Simulation summary

zinc rhodium oxide spinel, p-type transport by HSE06 with spin–orbit coupling -> Seebeck coefficient at 300 K (doping 1e+18 per cm³) 758 μV/K, Seebeck coefficient at 300 K (doping 1e+19 per cm³) 560 μV/K, Seebeck coefficient at 300 K (doping 1e+20 per cm³) 363 μV/K, Seebeck coefficient at 300 K (doping 1e+21 per cm³) 177 μV/K